Cu2Zr3Ti (#99) was studied in PBEsol, where its volume of the unit cell equals 106.2 Å³ and its number of formula units Z equals 1.
C7H5NO5 (#2) was studied in r2SCAN+D3(BJ), where its conventional cell volume equals 344.9 Å³ and its number of atoms in the cell equals 36.